Computed values

Compound	Space group	Case	Method	Result
B6P3AsSb2	P3m1	-	r2SCAN	Debye temperature from elastic constants 701.0 K
TmNiBi	F-43m	-	r2SCAN	shortest Ni–Bi bond length 2.76 Å; shortest Tm–Ni bond length 2.76 Å
Pd5Al3	Pbam	-	r2SCAN	plasma energy ħω_p 3.82 eV; rms Fermi velocity ⟨v_F²⟩^(1/2) 4.77 ×10⁵ m/s; ρ0 × λ 17.8 ×10⁻¹⁶ Ω m²; minimum unscreened plasma frequency 3.44 eV; largest principal plasma frequency 4.06 eV; ρλ product along the best axis 15.3 ×10⁻¹⁶ Ω m²
TiIr2Ga2	Pmmn	193Ir Mössbauer spectrum	r2SCAN	mean isomer shift δ with respect to metallic iridium 0.68 mm/s
CsCl-type NH4Cl	P-43m	-	vdW-DF2	lattice parameter along the a axis 3.913 Å
Y3RuSn3	C2/m	-	r2SCAN	total spin moment (SOC included) 0.36 μB per formula unit
YbTl	Pm-3m	neutral Tl-site vacancy, Tl-rich conditions	r2SCAN	ΔEf without atomic relaxation 1.45 eV; net magnetic moment change Δμ 0.0 μB
glaserite-type K3YV2O8(0001)	-	top layer a half-occupied layer of K, then O	r2SCAN	out-of-plane displacement of outer potassium atoms (positive away from the slab centre) -0.23 Å